Simulation summary

Calculations on MgZr2C (R3m) with GGA-PBEsol yield a lowest zone-centre optic mode frequency (negative when imaginary) of 111.2 cm^-1. With GGA-PBEsol, we obtain for SrSiSO6 (P312) a lowest zone-centre optic mode frequency (negative when imaginary) of 133.0 cm^-1, an average ε∞ of 3.251, an orientationally averaged refractive index in the long-wavelength limit of 1.803 and a Δn (ne − no) of -0.073. Calculations on SbNS2Cl6 (Immm) (at p = 1.5 GPa) with PBEsol+D3 yield a lowest zone-centre optic mode frequency (negative when imaginary) of -30.09 cm^-1. With PET-OMAD-S (machine-learned potential), we obtain for Ti2TaNb3 (Cmmm) (on the lattice of Ti2TaMo3) a lowest zone-centre optic mode frequency (negative when imaginary) of 85.39 cm^-1. Calculations on Ag3VTe4 (P-43m) with HSE yield a lowest zone-centre optic mode frequency (negative when imaginary) of 34.03 cm^-1. With GGA-PBEsol, we obtain for SrMgTi2N4 (P4mm) a lowest zone-centre optic mode frequency (negative when imaginary) of -195.3 cm^-1. With HSE, we obtain for AuZn5 (P-62m) (-1.5% biaxial strain in (0001), no Poisson relaxation) a lowest zone-centre optic mode frequency (negative when imaginary) of 90.59 cm^-1. With r²SCAN, we obtain for NaLaTi2O6 (R3) a lowest zone-centre optic mode frequency (negative when imaginary) of 42.00 cm^-1, an average ε∞ of 5.679, an orientationally averaged refractive index in the long-wavelength limit of 2.383 and a Δn (ne − no) of -0.055. With HISS, we obtain for Ru2Si (Fm-3m) a lowest zone-centre optic mode frequency (negative when imaginary) of 184.2 cm^-1. Calculations on Cu2GaBSe4 (I-4) with GGA-PBEsol yield a lowest zone-centre optic mode frequency (negative when imaginary) of 65.56 cm^-1. Calculations on Y6Ge3Se2S (C2/m) ((001) biaxial strain, ε = -0.75%) with GGA-PBEsol yield a lowest zone-centre optic mode frequency (negative when imaginary) of 96.12 cm^-1. With rVV10, we obtain for PtZr2S3Se3 (P3m1) a lowest zone-centre optic mode frequency (negative when imaginary) of 23.17 cm^-1. Calculations on Ti6HfNb2In3 (Cmmm) with r²SCAN yield a lowest zone-centre optic mode frequency (negative when imaginary) of 34.58 cm^-1. With GGA-PBEsol, we obtain for ordered In0.5Ga0.5SbO4 (P-1) a lowest zone-centre optic mode frequency (negative when imaginary) of 98.69 cm^-1. Calculations on C15 TiCo2 (Fd-3m) (+3% biaxial strain in (110), no Poisson relaxation) with r²SCAN yield a lowest zone-centre optic mode frequency (negative when imaginary) of -36.84 cm^-1. With GGA-PBEsol, we obtain for rhombohedral Ca3SiO5 (R3m) (+1% uniaxial strain along [0001]) a lowest zone-centre optic mode frequency (negative when imaginary) of 73.97 cm^-1, an average ε∞ of 3.273, an orientationally averaged refractive index in the long-wavelength limit of 1.809 and a Δn (ne − no) of 0.004. In the lab, unstrained Ca3SiO5 (hatrurite, R3m) shows a refractive index of 1.718 (at 589 nm, along c) and a size of the birefringence of 0.006 (at 589 nm, approximate value, natural mineral). With GGA-PBEsol, we obtain for KTP-type RbTiPO5 (at p = 2.5 GPa) a lowest zone-centre optic mode frequency (negative when imaginary) of 49.33 cm^-1, an average ε∞ of 3.796 and an orientationally averaged refractive index in the long-wavelength limit of 1.948. In experiments on RbTiPO5 (Pna21) at ambient pressure, the refractive index is 1.7981 (single crystal, at 577 nm, least principal value, 298 K). With r²SCAN, we obtain for ordered In0.5Ga0.125Al0.375As (P-4m2) a lowest zone-centre optic mode frequency (negative when imaginary) of 37.78 cm^-1, an average lattice thermal conductivity at 300 K of 19.24 W/(m·K), an in-plane (⊥ c) lattice thermal conductivity at 300 K of 22.23 W/(m·K), a κL,c(300 K) of 13.26 W/(m·K) and a lattice thermal conductivity (κxx + κyy + κzz)/3 at 300 K with one isotope per element of 19.30 W/(m·K). Calculations on SrLi2SiTe4 (I222) with r²SCAN yield a lowest zone-centre optic mode frequency (negative when imaginary) of 52.71 cm^-1. Calculations on TaIr7 (Fm-3m) with GFN1-xTB (tight binding) yield a lowest zone-centre optic mode frequency (negative when imaginary) of 87.03 cm^-1. With r²SCAN, we obtain for CGe2Si2 (Imm2) a lowest zone-centre optic mode frequency (negative when imaginary) of 79.87 cm^-1. With GGA-PBEsol, we obtain for tetragonal scheelite BiVO4 (I41/a) a lowest zone-centre optic mode frequency (negative when imaginary) of 69.74 cm^-1. Calculations on Ag2CdZrS4 (I-42m) (-1.5% biaxial strain in the (100) plane) with vdW-DF-C09 (remark: doubtful: this method may have relaxed the cell to another structure than the given one) yield a lowest zone-centre optic mode frequency (negative when imaginary) of 12.92 cm^-1. Calculations on chalcopyrite LiInSe2 (I-42d) with r2SCAN+D3(BJ)-ATM yield a lowest zone-centre optic mode frequency (negative when imaginary) of 63.91 cm^-1, an average ε∞ of 5.364, an orientationally averaged refractive index in the long-wavelength limit of 2.316 and a Δn (ne − no) of 0.071. Measurements on LiInSe2 (Pna21) find a refractive index of 2.4118 (single crystal, at 600 nm, least principal value, as-grown crystal, n_X).